[r2SCAN+rVV10] Ti3CrTe8 (R-3m): elastic constant (C11) = 69.6 GPa, elastic constant (C12) = 21.3 GPa, elastic constant (C13) = 18.1 GPa, elastic constant (C33) = 30.7 GPa, elastic constant (C44) = 7.2 GPa, elastic constant (C14) = 0.3 GPa
[HSE12s] Au2InSb (R-3m), (11-20) facet, 10.4 Å film: calculated band gap = 0.00 eV
[r2SCAN+rVV10] PtRb2Se2 (Immm): vibrational free energy (50 K) = 20 meV/atom, vibrational free energy (100 K) = 13 meV/atom, vibrational free energy (200 K) = -16 meV/atom, vibrational free energy (298 K) = -55 meV/atom, vibrational free energy (600 K) = -222 meV/atom, vibrational free energy (1000 K) = -503 meV/atom
[HSE06] LiPbRhF6 (P-31c): calculated least direct gap = 4.07 eV, calculated band gap with spin-orbit coupling = 3.87 eV, calculated least direct gap with spin-orbit coupling = 3.94 eV